First-principles data

Q: What does r²SCAN+rVV10 give for Na4SnP6O18 (P1)?
A: The bulk modulus K is 48 GPa.

Q: What does r²SCAN + spin-orbit coupling give for holes in Ba2ScSbO6 (Fm-3m)?
A: The thermopower S with 1e+18 carriers/cm³ at 600 K is 810 μV K⁻¹, the thermopower S with 1e+19 carriers/cm³ at 600 K is 611 μV K⁻¹, the thermopower S with 1e+20 carriers/cm³ at 600 K is 413 μV K⁻¹ and the thermopower S with 1e+21 carriers/cm³ at 600 K is 216 μV K⁻¹.

Q: What does r²SCAN+rVV10 give for K3Sm2ErSe6 (C2/m) (remark: 4f levels left out)?
A: The E above hull is 2 meV/atom and the mass per unit volume is 5.04 g/cm^3.

Q: What does r²SCAN give for CaIrSi3 (I4mm)?
A: The modulus of rigidity is 47.3 GPa, the Young's modulus (Y) is 125 GPa, the lateral contraction ratio ν is 0.32, the mass per unit volume is 6.08 g/cm^3, the inverse volume compressibility is 117 GPa and the A^U is 0.26.